DFT results

Calculations on AlVMoO7 in Pnma, No. 62 (300 K) with r2SCAN meta-GGA yield a frequency at 50% cumulative lattice thermal conductivity of 85 1/cm and a frequency at 90% cumulative lattice thermal conductivity of 337 1/cm.